| Formula | Symmetry | System | Functional | Result |
|---|---|---|---|---|
| Ti₂TaC₂ | #15 | - | DFT (r2SCAN) | unscreened Drude plasma frequency ħω_p 3.99 eV; minimum unscreened plasma energy over polarizations 3.17 eV; energy of the lowest plasmon mode 18.37 eV; solar energy absorption of an opaque layer 48 %; VLT (10 nm film) 27 %; hyperbolic spectral bandwidth Δ(ħω) 0.00 eV |
| Rh2FeAl | P4/mmm | - | DFT (r2SCAN) | plasma frequency 4.67 eV; √⟨v_F²⟩ 5.52 ×10⁵ m/s; product of resistivity and mean free path 15.0 ×10⁻¹⁶ Ω m²; minimum unscreened plasma frequency 3.86 eV; plasma frequency along the direction where it is highest 5.03 eV; electrical resistivity times electron mean free path (ρ·λ) for transport along the best axis 12.0 ×10⁻¹⁶ Ω m² |
| K₂CeYS₄ | #10 | - | r2SCAN+rVV10 | effective mass of conduction electrons along a direction inclined 5° to the reciprocal lattice vector a* 0.76 mₑ; effective mass of electrons along the crystallographic b axis 0.79 mₑ; effective mass of electrons at an angle of 5° to the crystallographic c axis 0.87 mₑ |
| ZnScRhO4 | Imma | at 600 K | DFT (r2SCAN) | frequency ω at which the normalized cumulative κL reaches 50% 68 1/cm; frequency ω at which the normalized cumulative κL reaches 90% 210 1/cm |